Calculated properties

r2SCAN+U gives monoclinic ScFeF<sub>5</sub> in P2<sub>1</sub>/c, monoclinic a θ<sub>CW</sub> of 1.1 K.
DFT (r2SCAN) gives orthorhombic PtVTa<sub>2</sub> in Ama2, orthorhombic a θ<sub>CW</sub> of 236 K.
DFT (r2SCAN) gives monoclinic RuK<sub>2</sub>Rb<sub>2</sub>O<sub>4</sub> in C2/m, monoclinic a θ<sub>CW</sub> of -1.1 K.
r2SCAN+U gives rhombohedral Sr<sub>6</sub>YFeB<sub>6</sub>O<sub>18</sub> in R-3, rhombohedral a θ<sub>CW</sub> of -0.41 K.
DFT (r2SCAN) gives hexagonal Co<sub>3</sub>Ta<sub>2</sub>P in P6<sub>3</sub>/mmc, hexagonal a θ<sub>CW</sub> of 28 K.
DFT (r2SCAN) predicts that Rb2Gd4Ag4S9 in C2/m has a θ<sub>CW</sub> of -14 K.